First-principles data

## Ga2ZnPd2Sc (P-3m1, #164)
DFT (r2SCAN) results
unit-cell volume: 96.13 Å³
number of atoms in the cell: 6

## Y4SiPTe2 (Imma)
hybrid DFT (HSE06) results
cell volume: 848.5 Å³
number of atoms in the cell: 32
volume per atom: 26.51 Å³

## Cd2MgBa3O6 (C2, #5)
hybrid DFT (HSE06) results
volume of the conventional unit cell (24 atoms): 446.4 Å³
volume per atom: 18.60 Å³

## Hf31NiO64 (Cm, #8)
DFT (r2SCAN) results
unit cell volume: 2133 Å³
number of atoms in the cell: 192

## TaLiS3 (C2/m, #12)
DFT (r2SCAN) results
volume of the conventional unit cell (40 atoms): 814.4 Å³
volume per atom: 20.36 Å³

## double perovskite UZnBa2O6
DFT (r2SCAN) results
conventional cell volume: 592.4 Å³
number of atoms in the cell: 40

## Ga3In3Sb2As3P (Cm, #8)
DFT-PBEsol results
cell volume V (24 atoms): 640.8 Å³
volume per atom: 26.70 Å³

## TaCrO4 (I4_1md, #109)
DFT (r2SCAN) results
conventional cell volume (24 atoms): 260.8 Å³
volume per atom: 10.86 Å³

## WMoIrNi (Pmmm)
DFT (r2SCAN) results
conventional cell volume: 55.82 Å³
number of atoms in the cell: 4

## AgPdZrMg (F-43m, #216)
WC results
unit cell volume: 284.4 Å³
number of atoms in the cell: 16
volume per atom: 17.78 Å³

## RuThSi3 (I4mm, #107)
DFT-PBEsol results
unit cell volume: 173.4 Å³
number of atoms in the cell: 10

## cubic MoC
DFT (r2SCAN) results
unit cell volume (8 atoms): 82.88 Å³
volume per atom: 10.36 Å³

## YSAG (Al3Sc2Y3O12)
r2SCAN+D3 results
conventional cell volume: 1859 Å³
number of atoms in the cell: 160
volume per atom: 11.62 Å³

## PdSrN (P4/mmm, #123)
r2SCAN+rVV10 results
unit-cell volume (Z = 1): 55.68 Å³

## GaLiRb2As2 (Ibam, #72)
r2SCAN+rVV10 results
cell volume: 635.8 Å³
number of atoms in the cell: 24

## Ta3Ba4NaO12 (Im-3m, #229)
DFT-PBEsol results
unit-cell volume: 559.5 Å³
number of atoms in the cell: 40
volume per atom: 13.99 Å³

## Ru2Ge (Immm, #71)
AM05 results
conventional cell volume (Z = 2): 84.38 Å³

## PbPd2Ca (Immm, #71)
optB88-vdW results
volume of the unit cell: 166.7 Å³
number of formula units Z: 2

## Mg2GeO4 (Fd-3m)
AM05 results
unit cell volume: 569.7 Å³
number of formula units Z: 8

## W2Cr (I4/mmm)
DFT (r2SCAN) results
cell volume (6 atoms): 86.82 Å³

## Al5Rh (P4/mmm, #123)
MACE-MPA-0 (machine-learned potential) results
unit cell volume (6 atoms): 93.59 Å³
volume per atom: 15.60 Å³

## Sc2NiIn2Sn4 (Cmmm)
DFT (r2SCAN) results
unit cell volume (Z = 2): 399.3 Å³

## ordered GeS0.5Te0.5 (Pmc2_1, #26)
DFT-PBEsol results
volume of the unit cell (8 atoms): 232.3 Å³

## ordered GaTe0.5Se0.5 (P-6m2, #187)
r2SCAN+D3(BJ) results
cell volume V: 219.0 Å³
number of atoms in the cell: 8

## Bi25O24Cl27 (Pm, #6)
r2SCAN+rVV10 results
unit cell volume (Z = 1): 1579 Å³

## ZnMgSSe (P3m1, #156)
DFT-PBE results
unit-cell volume: 93.56 Å³
number of formula units Z: 1

## GaRbTe2 (C2/c, #15)
r2SCAN+rVV10 results
unit cell volume: 598.7 Å³
number of formula units Z: 4

## Ta2NbWO6 (Cm)
DFT-PBEsol results
conventional cell volume: 223.8 Å³
number of formula units Z: 2

## Mg2Pd3Si (R-3m)
DFT (r2SCAN) results
volume of the unit cell (hexagonal axes): 287.3 Å³
number of formula units Z: 3
volume per atom: 15.96 Å³

## GeZrTi2O8 (I-4m2, #119)
SevenNet-0 (machine-learned potential) results
unit cell volume: 291.5 Å³
number of formula units Z: 2

## LuBaO2I (Cmcm, #63)
SevenNet-0 (machine-learned potential) results
unit cell volume: 511.8 Å³
number of formula units Z: 4

## ordered Hf0.5Zr0.5C (R-3m, #166)
DFT-PBE results
unit cell volume (hexagonal axes, 24 atoms): 307.5 Å³